According to PBE+D4, HgSSe$_2$Zn$_2$ (I-4m2) has a unit-cell volume (Z = 2) of 285.6 Å³.